DFT results

formula & space group & theory & density of states at the Fermi level [per eV per atom] \\
\hline
Mn3Zr2 & Fdd2 & r²SCAN & 0.77 \\
Sc3P2 & Pnma & r²SCAN & 0.51 \\
Ba6MgSi2 & Immm & r²SCAN & 0.34 \\
Gd2AlGe2 & C2/c & r²SCAN & 0.22 \\
CaMn3Ge2 & P63/mmc & r²SCAN & 0.46 \\
In2ZnAg2 & C2/c & r²SCAN & 0.30 \\
Cr2Mo2V5 & P-1 & r²SCAN & 1.05 \\
ThCr2Si2-type SrCo2P2 & I4/mmm & r²SCAN & 0.47 \\
Bi3Zr10Sb3 & P-62m & r²SCAN & 0.79 \\
Ga2Pt2MgSr & P-3m1 & r²SCAN & 0.38 \\
Ga3Cu5Y2 & Ibam & r²SCAN & 0.49 \\
Tl9Cs5 & P-62m & r²SCAN & 0.46 \\